At the PBE0 level, Y replacing Al next to an Al monovacancy in α-Al2O3 (remark: Y_Al–v_Al(+1) can rearrange into a lower defect; the host may rearrange around Y_Al–v_Al(+1); Y_Al–v_Al can rearrange into a lower defect; the host may rearrange around v_Al(+1); v_Al can rearrange into a lower defect) shows a pair binding energy (> 0 is attractive) for (Y_Al–V_Al) (q = +1) from Y_Al (q = 0) + V_Al (q = +1) of 0.85 eV.
According to DFT-r2SCAN, Y replacing Hf next to Li in an interstitial position in m-HfO2 has a pair binding energy (> 0 is attractive) for (Y_Hf–Li_i) (q = 0) from Y_Hf (q = -1) + Li_i (q = +1) of 0.30 eV.
According to DFT-HSE06, B replacing Si next to a Ge monovacancy in zinc-blende Si0.5Ge0.5 (compositionally ordered alloy) (remark: B_Si–v_Ge(-2) can rearrange into a lower defect; B_Si(-1) can rearrange into a lower defect; v_Ge(-3) can rearrange into a lower defect) has a pair binding energy (> 0 is attractive) for EF at the CBM of -0.67 eV.
According to DFT-HSE06, Mg on Zr's site next to Y on Zr's site in monoclinic ZrO2 (P21/c) (remark: the host may rearrange around Mg_Zr–Y_Zr(+2); the host may rearrange around Mg_Zr(+2); the host may rearrange around Y_Zr(+1)) has a pair binding energy (> 0 is attractive) for Fermi level at the host's own trapped hole's level of 0.74 eV.